Calculated properties

Crystal & Space group & System & Theory & Remark & Result \\
\hline
Sr2ScAlSe5 & Cmc2_1 & electrons & r²SCAN + spin-orbit coupling & - & S at carrier concentration 1e+18 cm⁻³ and T = 900 K -609 uV/K; S at carrier concentration 1e+19 cm⁻³ and T = 900 K -411 uV/K; S at carrier concentration 1e+20 cm⁻³ and T = 900 K -218 uV/K; S at carrier concentration 1e+21 cm⁻³ and T = 900 K -54 uV/K \\
UO$_{2}$ & Fm-3m & O-site N (N$_\text{O}$), 1 in 16 & PBEsol+U & doubtful & spin polarisation near the Fermi level 100 % \\